DFT results

[r²SCAN] tetragonal Sr₂MnCu₃Ge₄ (P-4m2): elastic constant (C11) = 127 GPa, elastic constant (C12) = 40.1 GPa, elastic constant (C13) = 54.6 GPa, elastic constant (C33) = 122 GPa, elastic constant (C44) = 50.0 GPa, elastic constant (C66) = 37.6 GPa
[r2SCAN+U] monoclinic LaCuZnFeO₆ (Pc): elastic constant (C44) = 35.0 GPa, elastic constant (C55) = 72.2 GPa, elastic constant (C66) = 24.8 GPa, elastic constant (C15) = -48.0 GPa, elastic constant (C25) = -16.9 GPa, elastic constant (C35) = -12.8 GPa